Computed values

| formula | space group | case | functional | remark | average electron effective mass [m₀] |
|---|---|---|---|---|---|
| ordered Ta₀.₅Nb₀.₅CoSi₀.₇₅Ge₀.₂₅ | I4̄2m, No. 121 | - | WC | - | 0.24 |
| Na₂IrAgH₆ | P3̄m1, No. 164 | - | r2SCAN | - | 0.53 |
| petedunnite (CaZnSi₂O₆) | C2/c, No. 15 | - | r2SCAN | - | 0.43 |
| Cs₃Li₂UCl₉ | P3̄m1, No. 164 | - | r2SCAN+U | - | 13.00 |
| Sr₃Mg₃SeTeS₄ | C2, No. 5 | - | r2SCAN | doubtful | 0.47 |
| CuCrZrS4 | P2/m | - | r2SCAN | - | 0.40 |
| CsPd₂S₃ | R3̄m, No. 166 | - | r2SCAN+rVV10 | - | 0.51 |
| thallium hafnium bromide | C2/m, No. 12 | - | r2SCAN | - | 1.47 |
| KPuO(PO₄) | C2/c, No. 15 | - | r2SCAN | - | 4.20 |
| ordered H₃In₀.₅Ga₀.₅NF₃ | Cm, No. 8 | (001)-plane biaxial strain: -2% | PBEsol | - | 0.55 |
| Pt(NH₃)₂(OH)Cl·H₂O | P2₁/c, No. 14 | - | r2SCAN+rVV10 | - | 3.70 |
| ordered Mg₀.₁₂₅Cd₀.₂₅Zn₀.₆₂₅O | P3m1, No. 156 | - | mBJ | - | 0.40 |
| Sn₂(PO₄)₂(SO₄) | Cc, No. 9 | - | r2SCAN | - | 0.56 |
| ordered Hg₀.₂Zn₀.₈S₀.₆Se₀.₄ | I4̄m2, No. 119 | - | MGGAC | - | 0.19 |
| Al₂SiO₅ | Pnnm, No. 58 | under an applied pressure of 4 GPa | r2SCAN | - | 0.47 |
| defect chalcopyrite cadmium gallium telluride | I4̄, No. 82 | - | r2SCAN+rVV10 | - | 0.36 |
| K2Na3H5 | C2/m | - | BEEF-vdW | - | 0.59 |
| K₂CuAs | Cmcm, No. 63 | - | r2SCAN+rVV10 | - | 0.42 |
| Na₂TlAsCl₆ | R3, No. 146 | - | r2SCAN+rVV10 | - | 2.00 |
| Ba(VO)2(AsO4)2 | Cc | - | r2SCAN+U | - | 8.90 |
| Na₂CuAlAs₂ | Ibam, No. 72 | - | r2SCAN | - | 0.14 |
| Cd₃(TeO₃)₂Cl₂ | C2/m, No. 12 | - | r2SCAN+rVV10 | - | 0.79 |
| Ca₂ZnO₃ | C2/m, No. 12 | - | vdW-DF-cx | - | 0.34 |
| RbInSb | C2/m, No. 12 | - | r2SCAN+rVV10 | - | 0.16 |